We ran r²SCAN+U on Co1 Li2 O4 Sn1 in C2, no. 5 and found that its closest Sn–O contact distance is 2.03 Å, its closest Li–O contact distance is 2.08 Å and its closest Co–O contact distance is 2.09 Å.
We ran DFT-r2SCAN on Fe1 Zn2 Zr5 in Pbam, no. 55 and found that its closest Zr–Fe contact distance is 2.49 Å and its closest Zr–Zn contact distance is 2.84 Å.
When Bi3 Ge1 Te4 Y8 in R-3m, no. 166 is calculated with r²SCAN+rVV10, the closest Y–Ge contact distance is 2.91 Å, the closest Y–Bi contact distance is 3.07 Å and the closest Y–Te contact distance is 3.10 Å.
We ran r²SCAN+U+rVV10 on Co1 I3 K1 in P6_3/mmc, no. 194 and found that its closest Co–I contact distance is 2.81 Å and its closest K–I contact distance is 3.95 Å.
When C15H13BrO3S in P21 is calculated with r²SCAN+rVV10, the closest C–H contact distance is 1.08 Å, the closest C–O contact distance is 1.24 Å, the closest C–C contact distance is 1.35 Å, the closest C–S contact distance is 1.70 Å and the closest C–Br contact distance is 1.89 Å.
When C10H6CdN12 in I4_1/amd, no. 141 is calculated with r²SCAN+rVV10, the closest C–H contact distance is 1.08 Å, the closest N–N contact distance is 1.31 Å, the closest C–N contact distance is 1.33 Å and the closest Cd–N contact distance is 2.30 Å.
When Ge1 Li2 Rb2 S4 in C2/c, no. 15 is calculated with r²SCAN+rVV10, the closest Ge–S contact distance is 2.18 Å, the closest Li–S contact distance is 2.36 Å and the closest Rb–S contact distance is 3.32 Å.
We ran r²SCAN+rVV10 on Cr2 Se1 Te2 in R-3m, no. 166 and found that its closest Cr–Se contact distance is 2.66 Å and its closest Cr–Te contact distance is 2.68 Å.
When Ag8 S2 Se1 in C2/m, no. 12 is calculated with DFT-r2SCAN, the closest Ag–S contact distance is 2.44 Å and the closest Ag–Se contact distance is 2.64 Å.
We ran r²SCAN+rVV10 on Ba2Ni2Ir in R-3m and found that its closest Ni–Ir contact distance is 2.47 Å and its closest Ba–Ni contact distance is 2.77 Å.
We ran DFT-r2SCAN on MnNi5 in Cm and found that its closest Ni–Ni contact distance is 2.46 Å and its closest Mn–Ni contact distance is 2.48 Å.
We ran DFT-r2SCAN on Ruddlesden–Popper Sr3Ir2O7 in I4/mmm, no. 139 and found that its closest Ir–O contact distance is 1.96 Å and its closest Sr–O contact distance is 2.43 Å.
When ZrAl2 in P63/mmc is calculated with DFT-r2SCAN, the closest Al–Al contact distance is 2.57 Å and the closest Zr–Al contact distance is 3.09 Å.
When Ti2VIr3 in Pmmm is calculated with DFT-r2SCAN, the closest V–V contact distance is 2.61 Å, the closest V–Ir contact distance is 2.64 Å and the closest Ti–Ir contact distance is 2.66 Å.
When Ba1 La2 Mg3 in P4/mmm, no. 123 is calculated with DFT-r2SCAN, the closest La–Mg contact distance is 3.44 Å and the closest Ba–Mg contact distance is 3.78 Å.
When D024 HfPd3 is calculated with DFT-r2SCAN, the closest Pd–Pd contact distance is 2.77 Å and the closest Hf–Pd contact distance is 2.81 Å.
When Ni1 P3 Si3 in P2_1, no. 4 is calculated with DFT-r2SCAN, the closest Ni–Si contact distance is 2.22 Å, the closest Si–P contact distance is 2.24 Å and the closest Ni–P contact distance is 2.25 Å.
When Ga1 Pd2 Pt1 in P4/mmm, no. 123 is calculated with DFT-r2SCAN, the closest Pd–Pd contact distance is 2.74 Å and the closest Pt–Ga contact distance is 2.74 Å.
When Li2PaPuO6 in R-3 is calculated with DFT-r2SCAN, the closest Li–O contact distance is 1.95 Å, the closest Pu–O contact distance is 2.14 Å and the closest Pa–O contact distance is 2.18 Å.
When ZrRh in Pm-3m is calculated with DFT-r2SCAN, the closest Zr–Rh contact distance is 2.84 Å.
We ran DFT-r2SCAN on SrRh2As2 in P4/nmm and found that its closest Rh–As contact distance is 2.47 Å and its closest Sr–As contact distance is 3.25 Å.
When Ag3 Br6 I2 Re1 in C2/m, no. 12 is calculated with r²SCAN+rVV10, the closest Re–Br contact distance is 2.49 Å and the closest Ag–I contact distance is 2.79 Å.
We ran r²SCAN+rVV10 on B2 Cl8 Na1 Tl1 in R-3, no. 148 and found that its closest B–Cl contact distance is 1.85 Å, its closest Na–Cl contact distance is 2.82 Å and its closest Tl–Cl contact distance is 3.39 Å.
When In3 Sr1 Zn2 in C2/m, no. 12 is calculated with DFT-r2SCAN, the closest Zn–Zn contact distance is 2.43 Å, the closest Zn–In contact distance is 2.72 Å and the closest Sr–Zn contact distance is 3.38 Å.